When AgSe3I [Pmna] is calculated with r²SCAN+rVV10, the Ag RMS displacement per axis at 298 K is 0.189 angstrom, the Se RMS displacement per axis at 298 K is 0.149 angstrom and the I RMS displacement per axis at 298 K is 0.166 angstrom. When trigonal RbTlS [No. 156] is calculated with r²SCAN+rVV10, the energy above hull (E_hull) is 45 meV per atom, the cohesive energy of the solid is 2.93 eV per atom, the density is 5.36 g/cm³ and the energy of formation including the spin-orbit interaction is -0.816 eV per atom.